Computed values

## In2BNP2 (space group Cm), uniaxially strained by -2.25% along [001], zero transverse strain
AM05 results
average DOS within approximately ±0.2 eV of the Fermi level: 0.040 states/eV per atom

## RuAl8, (100) film, about 13 Å thick ({110} on the underlying cubic axes), with Ga for the outermost Al
HSE06 results
average DOS within approximately ±0.2 eV of the Fermi level: 0.370 states/eV per atom

## A15 V3Au, -1% uniaxial strain parallel to [110]
LDA results
average DOS within approximately ±0.2 eV of the Fermi level: 1.795 states/eV per atom

## In4Sn (space group C2/m)
r2SCAN results
average DOS within approximately ±0.2 eV of the Fermi level: 0.421 states/eV per atom